When orthorhombic Ca2GaSi3 (space group No. 25) is calculated with GGA-PBEsol, the lowest optical phonon at the zone centre (negative if imaginary) is -40.22 cm⁻¹.

When orthorhombic Bi3MnRu (space group No. 65) is calculated with MACE-MPA-0 (machine-learned potential), the lowest optical phonon at the zone centre (negative if imaginary) is 29.78 cm⁻¹.

When cubic FeGeMn2 (space group No. 216) is calculated with r²SCAN, the lowest optical phonon at the zone centre (negative if imaginary) is 181.6 cm⁻¹.

We ran GGA-PBEsol on tetragonal Cu2I4Zn (space group No. 121) (+2% axial strain in the [100] direction) and found that its lowest optical phonon at the zone centre (negative if imaginary) is 49.99 cm⁻¹, its mean electronic relative permittivity is 5.792 and its long-wavelength refractive index (mean over directions) is 2.407.

When tetragonal GeSiTa2Ti2 (space group No. 99) is calculated with PET-OMAD-S (machine-learned potential), the lowest optical phonon at the zone centre (negative if imaginary) is 72.72 cm⁻¹.

When trigonal AlBN2 (space group No. 156) (under biaxial strain of +0.5% in the (0001) plane) is calculated with r²SCAN, the lowest optical phonon at the zone centre (negative if imaginary) is 318.0 cm⁻¹, the mean lattice thermal conductivity at 300 K is 18.44 W/(m K), the lattice thermal conductivity across the c axis at 300 K is 12.71 W/(m K), the lattice thermal conductivity along the c axis at 300 K is 29.90 W/(m K) and the mean lattice thermal conductivity at 300 K with a single isotope of each element is 18.55 W/(m K).

We ran r²SCAN on monoclinic AuPd4 (space group No. 12) and found that its lowest optical phonon at the zone centre (negative if imaginary) is 44.96 cm⁻¹.

We ran PET-OMAD-S (machine-learned potential) on MgLu3O (space group Pm-3m) (+2% biaxial strain in the (111) plane) and found that its lowest optical phonon at the zone centre (negative if imaginary) is 89.22 cm⁻¹.

When AgTlGeF6 (space group P312) is calculated with BLYP, the lowest optical phonon at the zone centre (negative if imaginary) is 25.00 cm⁻¹.

When trigonal AsGa3In3Sb5 (space group No. 156) is calculated with PET-OMat-S (machine-learned potential), the lowest optical phonon at the zone centre (negative if imaginary) is 23.88 cm⁻¹, the mean lattice thermal conductivity at 300 K is 7.319 W/(m K), the lattice thermal conductivity across the c axis at 300 K is 7.829 W/(m K), the lattice thermal conductivity along the c axis at 300 K is 6.298 W/(m K) and the mean lattice thermal conductivity at 300 K with a single isotope of each element is 7.370 W/(m K).

When cubic ordered Zn0.75Hg0.25Sn2 (space group No. 221) is calculated with r²SCAN, the lowest optical phonon at the zone centre (negative if imaginary) is 33.15 cm⁻¹.

We ran r²SCAN on Y3GaSe2 (space group Immm) (+2% biaxial strain in the (001) plane, other dimensions held) and found that its lowest optical phonon at the zone centre (negative if imaginary) is 93.84 cm⁻¹.

We ran PET-OMat-S (machine-learned potential) on Mg2PtZn3 (space group R-3m) and found that its lowest optical phonon at the zone centre (negative if imaginary) is 63.81 cm⁻¹.

We ran GGA-PBEsol on monoclinic Al2CoNi (space group No. 8) and found that its lowest optical phonon at the zone centre (negative if imaginary) is 153.4 cm⁻¹, its electron-phonon coupling constant λ is 0.237 and its electrons' mean free path at 300 K is 9.390 nm.

When Co3InAl2 (space group P4/mmm) is calculated with MACE-MPA-0 (machine-learned potential), the lowest optical phonon at the zone centre (negative if imaginary) is 113.9 cm⁻¹.

When trigonal Cu2Ga3 (space group No. 164) (+2.25% axial strain in the [0001] direction) is calculated with HSE, the lowest optical phonon at the zone centre (negative if imaginary) is 85.09 cm⁻¹.